First-principles data

crystal & symmetry & functional & remark & total spin moment [μB per formula unit] \\
\hline
orthorhombic Hf$_2$Ti$_3$Ga$_4$ & Cmcm, orthorhombic & GGA-PBEsol & - & 0.00 \\
monoclinic KCoCrF$_6$ & C2/c, monoclinic & PBE+U & - & 0.00 \\
trigonal Mg$_2$CdO$_3$ & P$\bar{3}$m1, trigonal & r2SCAN+rVV10 & - & 0.00 \\
orthorhombic YAg$_2$ScO$_4$ & Pbcn, orthorhombic & r²SCAN & - & 0.00 \\
hexagonal TaNb$_2$AlB$_8$ & P6/mmm, hexagonal & r²SCAN & - & 0.00 \\
orthorhombic TaCuAl & Amm2, orthorhombic & r²SCAN & - & 0.00 \\
monoclinic AgVTe$_4$ & C2/m, monoclinic & r2SCAN+rVV10 & - & 0.00 \\
SrRe2N4 & Cmm2 & r²SCAN & - & 0.00 \\
hexagonal ThClF$_3$ & P$\bar{6}$m2, hexagonal & HSE & - & 0.00 \\
BiAl(BO3)2 & R-3, no. 148 & r²SCAN & - & 0.00 \\
CsBaCo2O6 & P4/nmm & r²SCAN & - & 7.42 \\
monoclinic Mn$_2$As & Pm, monoclinic & r²SCAN & the magnetic order is undecided & 0.00 \\
tetragonal Ti$_2$NbGa$_2$ & P4/mbm, tetragonal & r²SCAN & - & 0.00 \\
K2NaMn2F7 & I4/mmm & r²SCAN & - & 0.00 \\
monoclinic Co$_2$NiCu & P2/m, monoclinic & GGA-PBE & another spin order may be lower & 3.75 \\
tetragonal CsK$_2$NiF$_5$ & P4/mbm, tetragonal & PBE+U & another spin order may be lower & 2.00 \\
rhombohedral Rb$_2$HfZr$_3$O$_9$ & R$\bar{3}$m, rhombohedral & r²SCAN & - & 0.00 \\
tetragonal Rb$_6$O$_2$Te & P4/mmm, tetragonal & r²SCAN & - & 0.00 \\
AgFe2VO6 & C2 & GGA-PBE & - & 0.00 \\
TlHgF3 & R3m & r²SCAN & - & 0.00 \\
rhombohedral Tm$_2$AsS & R$\bar{3}$m, rhombohedral & r²SCAN & 4f moments left out & 0.00 \\
orthorhombic KMn$_2$Br$_7$ & Cmmm, orthorhombic & TM & not the ground state & 8.0 \\
monoclinic CuCdF$_5$ & C2/m, monoclinic & r²SCAN & another spin order may be lower & 1.80 \\
Gd2B & R-3m & PBEsol+SOC & another spin order may be lower & 15.25 \\